trigonal Nb$_{2}$SeS$_{3}$ [P3m1, #156] / r2SCAN+rVV10 / energy above the convex hull 11 meV/atom / atomization energy per atom 5.41 eV per atom / N(E$_{F}$) 0.44 per eV per atom / bare linear specific-heat coefficient γ$_{b}$ 6.24 mJ/(mol K²) / ρ$_{calc}$ 4.94 g cm⁻³
orthorhombic Y$_{3}$Rh$_{4}$P$_{4}$ [Immm, #71] / r²SCAN / energy above the convex hull 75 meV/atom / atomization energy per atom 5.62 eV per atom / N(E$_{F}$) 0.37 per eV per atom / bare linear specific-heat coefficient γ$_{b}$ 9.6 mJ/(mol K²) / ρ$_{calc}$ 7.37 g cm⁻³
orthorhombic Sc$_{2}$Ru$_{3}$Si$_{5}$ [Ibam, #72] / r²SCAN / energy above the convex hull 32 meV/atom / atomization energy per atom 5.84 eV per atom / N(E$_{F}$) 0.14 per eV per atom / bare linear specific-heat coefficient γ$_{b}$ 3.3 mJ/(mol K²) / ρ$_{calc}$ 5.79 g cm⁻³
tetragonal Ti$_{4}$Co$_{5}$Ga [P4/mmm, #123] / r²SCAN / energy above the convex hull 57 meV/atom / atomization energy per atom 4.92 eV per atom / N(E$_{F}$) 0.47 per eV per atom / bare linear specific-heat coefficient γ$_{b}$ 11.1 mJ/(mol K²) / ρ$_{calc}$ 7.10 g cm⁻³
HfGa2 [Imma] / r²SCAN / energy above the convex hull 6 meV/atom / atomization energy per atom 4.51 eV per atom / N(E$_{F}$) 0.18 per eV per atom / bare linear specific-heat coefficient γ$_{b}$ 1.26 mJ/(mol K²) / ρ$_{calc}$ 10.34 g cm⁻³ / formation energy per atom including spin-orbit coupling -0.495 eV per atom
cubic Sr$_{4}$MgNb$_{3}$O$_{12}$ [Im$\bar{3}$m, #229] / r²SCAN / energy above the convex hull 37 meV/atom / atomization energy per atom 6.26 eV per atom / N(E$_{F}$) 0.27 per eV per atom / bare linear specific-heat coefficient γ$_{b}$ 12.8 mJ/(mol K²) / ρ$_{calc}$ 5.42 g cm⁻³
monoclinic NiPd$_{2}$Pt [C2/m, #12] / r²SCAN / energy above the convex hull 47 meV/atom / atomization energy per atom 4.66 eV per atom / N(E$_{F}$) 0.87 per eV per atom / bare linear specific-heat coefficient γ$_{b}$ 8.24 mJ/(mol K²) / ρ$_{calc}$ 13.68 g cm⁻³ / formation energy per atom including spin-orbit coupling -0.022 eV per atom
tetragonal BaSrCuO$_{4}$ [I4mm, #107] / r²SCAN / energy above the convex hull 72 meV/atom / atomization energy per atom 4.69 eV per atom / N(E$_{F}$) 0.22 per eV per atom / bare linear specific-heat coefficient γ$_{b}$ 3.64 mJ/(mol K²) / ρ$_{calc}$ 6.00 g cm⁻³
monoclinic Cu$_{6}$Au$_{2}$Zn [C2/m, #12] / r²SCAN / energy above the convex hull 73 meV/atom / atomization energy per atom 3.52 eV per atom / N(E$_{F}$) 0.27 per eV per atom / bare linear specific-heat coefficient γ$_{b}$ 5.76 mJ/(mol K²) / ρ$_{calc}$ 11.48 g cm⁻³ / formation energy per atom including spin-orbit coupling -0.006 eV per atom
tetragonal Hf$_{4}$PtAl [I422, #97] / r²SCAN / energy above the convex hull 56 meV/atom / atomization energy per atom 6.33 eV per atom / N(E$_{F}$) 0.92 per eV per atom / bare linear specific-heat coefficient γ$_{b}$ 12.96 mJ/(mol K²) / ρ$_{calc}$ 13.09 g cm⁻³ / formation energy per atom including spin-orbit coupling -0.554 eV per atom
MnSbTe [P3m1] / r2SCAN+rVV10 / energy above the convex hull 198 meV/atom / atomization energy per atom 3.10 eV per atom / N(E$_{F}$) 0.42 per eV per atom / bare linear specific-heat coefficient γ$_{b}$ 3.00 mJ/(mol K²) / ρ$_{calc}$ 6.72 g cm⁻³ / formation energy per atom including spin-orbit coupling -0.182 eV per atom
tetragonal La$_{2}$Ni$_{3}$InGe$_{4}$ [P$\bar{4}$m2, #115] / r²SCAN / energy above the convex hull 40 meV/atom / atomization energy per atom 4.63 eV per atom / N(E$_{F}$) 0.42 per eV per atom / bare linear specific-heat coefficient γ$_{b}$ 9.9 mJ/(mol K²) / ρ$_{calc}$ 7.74 g cm⁻³
hexagonal V$_{4}$InSnC$_{2}$ [P$\bar{6}$m2, #187] / r²SCAN / energy above the convex hull 31 meV/atom / atomization energy per atom 5.35 eV per atom / N(E$_{F}$) 0.67 per eV per atom / bare linear specific-heat coefficient γ$_{b}$ 12.56 mJ/(mol K²) / ρ$_{calc}$ 7.18 g cm⁻³ / formation energy per atom including spin-orbit coupling -0.404 eV per atom
Rb2Cu3MgF12 [R-3m] / r²SCAN / energy above the convex hull 0.0 meV/atom / atomization energy per atom 3.85 eV per atom / N(E$_{F}$) 0.25 per eV per atom / bare linear specific-heat coefficient γ$_{b}$ 10.4 mJ/(mol K²) / ρ$_{calc}$ 3.94 g cm⁻³
tetragonal Ti$_{3}$Pd$_{2}$ [P4/mmm, #123] / r²SCAN / energy above the convex hull 57 meV/atom / atomization energy per atom 4.89 eV per atom / N(E$_{F}$) 0.90 per eV per atom / bare linear specific-heat coefficient γ$_{b}$ 10.65 mJ/(mol K²) / ρ$_{calc}$ 7.49 g cm⁻³
cubic Ba$_{2}$Sr$_{6}$PdPt [Fm$\bar{3}$m, #225] / r²SCAN / energy above the convex hull 31 meV/atom / atomization energy per atom 2.82 eV per atom / N(E$_{F}$) 0.57 per eV per atom / bare linear specific-heat coefficient γ$_{b}$ 13.3 mJ/(mol K²) / ρ$_{calc}$ 3.97 g cm⁻³ / formation energy per atom including spin-orbit coupling -0.340 eV per atom
orthorhombic Hf$_{3}$GeC [Cmcm, #63] / r²SCAN / energy above the convex hull 6 meV/atom / atomization energy per atom 6.98 eV per atom / N(E$_{F}$) 0.45 per eV per atom / bare linear specific-heat coefficient γ$_{b}$ 5.25 mJ/(mol K²) / ρ$_{calc}$ 12.34 g cm⁻³ / formation energy per atom including spin-orbit coupling -0.870 eV per atom
rhombohedral La$_{2}$Ag$_{15}$In$_{2}$ [R$\bar{3}$m, #166] / r²SCAN / energy above the convex hull 53 meV/atom / atomization energy per atom 3.06 eV per atom / N(E$_{F}$) 0.52 per eV per atom / bare linear specific-heat coefficient γ$_{b}$ 23.4 mJ/(mol K²) / ρ$_{calc}$ 9.16 g cm⁻³
hexagonal Ti$_{4}$CuGaN$_{2}$ [P$\bar{6}$m2, #187] / r²SCAN / energy above the convex hull 73 meV/atom / atomization energy per atom 5.54 eV per atom / N(E$_{F}$) 0.55 per eV per atom / bare linear specific-heat coefficient γ$_{b}$ 10.32 mJ/(mol K²) / ρ$_{calc}$ 5.79 g cm⁻³
tetragonal WMo$_{2}$Mn$_{5}$B$_{2}$ [P4/mbm, #127] / r²SCAN / energy above the convex hull 197 meV/atom / atomization energy per atom 4.83 eV per atom / N(E$_{F}$) 0.64 per eV per atom / bare linear specific-heat coefficient γ$_{b}$ 15.0 mJ/(mol K²) / ρ$_{calc}$ 9.58 g cm⁻³ / formation energy per atom including spin-orbit coupling -0.051 eV per atom
tetragonal Ba$_{2}$La$_{2}$Sb$_{2}$O [I4/mmm, #139] / r2SCAN+rVV10 / energy above the convex hull 18 meV/atom / atomization energy per atom 4.87 eV per atom / N(E$_{F}$) 0.68 per eV per atom / bare linear specific-heat coefficient γ$_{b}$ 11.20 mJ/(mol K²) / ρ$_{calc}$ 5.96 g cm⁻³ / formation energy per atom including spin-orbit coupling -1.825 eV per atom
tetragonal Y$_{3}$C$_{5}$ [P4/mmm, #123] / r²SCAN / energy above the convex hull 93 meV/atom / atomization energy per atom 6.67 eV per atom / N(E$_{F}$) 0.19 per eV per atom / bare linear specific-heat coefficient γ$_{b}$ 3.52 mJ/(mol K²) / ρ$_{calc}$ 4.53 g cm⁻³
tetragonal Ta$_{2}$PdPt$_{9}$ [P4/mmm, #123] / r²SCAN / energy above the convex hull 6 meV/atom / atomization energy per atom 6.49 eV per atom / N(E$_{F}$) 0.58 per eV per atom / bare linear specific-heat coefficient γ$_{b}$ 16.3 mJ/(mol K²) / ρ$_{calc}$ 19.86 g cm⁻³ / formation energy per atom including spin-orbit coupling -0.547 eV per atom
tetragonal CoPdZn$_{2}$ [P4/mmm, #123] / r²SCAN / energy above the convex hull 78 meV/atom / atomization energy per atom 3.20 eV per atom / N(E$_{F}$) 0.29 per eV per atom / bare linear specific-heat coefficient γ$_{b}$ 2.72 mJ/(mol K²) / ρ$_{calc}$ 9.39 g cm⁻³